monoclinic PtSnO4 (P2/m) / r2SCAN / elastic stiffness C46: -17.7 GPa
hexagonal Y(ClO4)3 (P63/m) / r2SCAN / elastic stiffness C11: 43.0 GPa / elastic stiffness C12: 20.6 GPa / elastic stiffness C13: 33.3 GPa / elastic stiffness C33: 90.2 GPa / elastic stiffness C44: 16.3 GPa
monoclinic Ca2Rh2In (C2/c) / r2SCAN / elastic stiffness C44: 28.4 GPa / elastic stiffness C55: 30.5 GPa / elastic stiffness C66: 31.8 GPa / elastic stiffness C15: -22.3 GPa / elastic stiffness C25: -2.2 GPa / elastic stiffness C35: -3.4 GPa
monoclinic MgTi4Se8 (C2/m) / r2SCAN / elastic stiffness C46: -2.9 GPa
trigonal La3Bi2S (P-3m1) / r2SCAN+rVV10 / elastic stiffness C11: 104 GPa / elastic stiffness C12: 33.3 GPa / elastic stiffness C13: 47.4 GPa / elastic stiffness C33: 88.6 GPa / elastic stiffness C44: 52.2 GPa / elastic stiffness C14: 19.8 GPa
monoclinic Sc4Rh2In5 (P2/m) / r2SCAN / elastic stiffness C46: 5.1 GPa
BaGaBi2 (C2/c) / r2SCAN+rVV10 / elastic stiffness C11: 51.3 GPa / elastic stiffness C12: 22.7 GPa / elastic stiffness C13: 19.7 GPa / elastic stiffness C22: 57.6 GPa / elastic stiffness C23: 16.1 GPa / elastic stiffness C33: 76.7 GPa
monoclinic Ba3RhC4 (C2/m) / r2SCAN / elastic stiffness C11: 114 GPa / elastic stiffness C12: 13.7 GPa / elastic stiffness C13: 43.9 GPa / elastic stiffness C22: 75.2 GPa / elastic stiffness C23: 28.2 GPa / elastic stiffness C33: 69.1 GPa
orthorhombic SnS (P212121) / r2SCAN+rVV10 / elastic stiffness C44: 18.1 GPa / elastic stiffness C55: 16.7 GPa / elastic stiffness C66: 2.4 GPa
Ba4Cu3ScO9 (Pm-3n) / r2SCAN / elastic stiffness C11: 214 GPa / elastic stiffness C12: 78.1 GPa / elastic stiffness C44: 59.6 GPa
monoclinic Zr3Au2Al4 (C2/m) / r2SCAN / elastic stiffness C44: 85.0 GPa / elastic stiffness C55: 49.5 GPa / elastic stiffness C66: 79.0 GPa / elastic stiffness C15: -18.5 GPa / elastic stiffness C25: 5.6 GPa / elastic stiffness C35: -28.4 GPa
C21H25NO6 (P1) / r2SCAN+rVV10 / elastic stiffness C11: 21.8 GPa / elastic stiffness C12: 8.8 GPa / elastic stiffness C13: 9.6 GPa / elastic stiffness C22: 14.3 GPa / elastic stiffness C23: 7.4 GPa / elastic stiffness C33: 12.1 GPa
orthorhombic AgPtAuO4 (Imma) / r2SCAN / elastic stiffness C44: 35.0 GPa / elastic stiffness C55: 4.7 GPa / elastic stiffness C66: 8.0 GPa
monoclinic WO(AsO4) (C2/c) / r2SCAN+U / elastic stiffness C11: 276 GPa / elastic stiffness C12: 39.6 GPa / elastic stiffness C13: 113 GPa / elastic stiffness C22: 51.4 GPa / elastic stiffness C23: 36.6 GPa / elastic stiffness C33: 254 GPa
monoclinic Ca2Al5 (C2/m) / r2SCAN / elastic stiffness C46: -6.2 GPa
cubic TmAl3 (Pm-3m) / r2SCAN / elastic stiffness C11: 183 GPa / elastic stiffness C12: 39.0 GPa / elastic stiffness C44: 74.2 GPa
monoclinic BaCuSn (C2/m) / r2SCAN / elastic stiffness C46: 9.4 GPa
ZrMnAu6 (C2/m) / r2SCAN / elastic stiffness C11: 206 GPa / elastic stiffness C12: 137 GPa / elastic stiffness C13: 105 GPa / elastic stiffness C22: 176 GPa / elastic stiffness C23: 126 GPa / elastic stiffness C33: 212 GPa
cubic MgZrCuZn (F-43m) / r2SCAN / elastic stiffness C11: 145 GPa / elastic stiffness C12: 77.9 GPa / elastic stiffness C44: 73.8 GPa
tetragonal CuInAl (P4/nmm) / r2SCAN / elastic stiffness C11: 153 GPa / elastic stiffness C12: 47.2 GPa / elastic stiffness C13: 59.8 GPa / elastic stiffness C33: 142 GPa / elastic stiffness C44: 51.8 GPa / elastic stiffness C66: 42.8 GPa
orthorhombic RuC4O4 (Ibam) / r2SCAN+rVV10 (remark: elastically unstable) / elastic stiffness C11: 25.2 GPa / elastic stiffness C12: 6.5 GPa / elastic stiffness C13: 1.7 GPa / elastic stiffness C22: 25.7 GPa / elastic stiffness C23: 1.0 GPa / elastic stiffness C33: 73.2 GPa
monoclinic Ba3Sr2Ca4 (C2/m) / r2SCAN / elastic stiffness C46: 1.9 GPa
Y3RhGe3 (C2/m) / r2SCAN / elastic stiffness C11: 165 GPa / elastic stiffness C12: 60.3 GPa / elastic stiffness C13: 42.0 GPa / elastic stiffness C22: 176 GPa / elastic stiffness C23: 70.8 GPa / elastic stiffness C33: 172 GPa
orthorhombic CaSn2Te3 (Immm) / r2SCAN+rVV10 / elastic stiffness C44: 15.0 GPa / elastic stiffness C55: 55.6 GPa / elastic stiffness C66: 15.3 GPa
monoclinic AlMoO3 (P21/m) / r2SCAN+U / elastic stiffness C11: 187 GPa / elastic stiffness C12: 94.6 GPa / elastic stiffness C13: 79.7 GPa / elastic stiffness C22: 278 GPa / elastic stiffness C23: 105 GPa / elastic stiffness C33: 223 GPa
triclinic C12H10O16Tb2 (P-1) / r2SCAN+rVV10 / elastic stiffness C11: 57.2 GPa / elastic stiffness C12: 44.4 GPa / elastic stiffness C13: 32.9 GPa / elastic stiffness C22: 97.5 GPa / elastic stiffness C23: 57.7 GPa / elastic stiffness C33: 120 GPa
Cu2CdGeS4 (I-42m) / r2SCAN / elastic stiffness C11: 105 GPa / elastic stiffness C12: 68.9 GPa / elastic stiffness C13: 64.0 GPa / elastic stiffness C33: 95.6 GPa / elastic stiffness C44: 40.5 GPa / elastic stiffness C66: 44.4 GPa
B2 BaTe / r2SCAN+rVV10 / elastic stiffness C11: 88.6 GPa / elastic stiffness C12: 10.5 GPa / elastic stiffness C44: 10.9 GPa
LaMgON (Pca21) / r2SCAN / elastic stiffness C44: 53.6 GPa / elastic stiffness C55: 50.4 GPa / elastic stiffness C66: 53.9 GPa
Pd2PtSn4 (R-3m) / r2SCAN / elastic stiffness C11: 150 GPa / elastic stiffness C12: 102 GPa / elastic stiffness C13: 71.8 GPa / elastic stiffness C33: 187 GPa / elastic stiffness C44: 40.4 GPa / elastic stiffness C14: 1.7 GPa
monoclinic Sr2ScSbO6 / r2SCAN / elastic stiffness C46: -0.3 GPa
monoclinic YCl3 (C2/m) / r2SCAN+rVV10 / elastic stiffness C44: 5.0 GPa / elastic stiffness C55: 5.1 GPa / elastic stiffness C66: 5.8 GPa / elastic stiffness C15: -0.2 GPa / elastic stiffness C25: -0.7 GPa / elastic stiffness C35: -0.6 GPa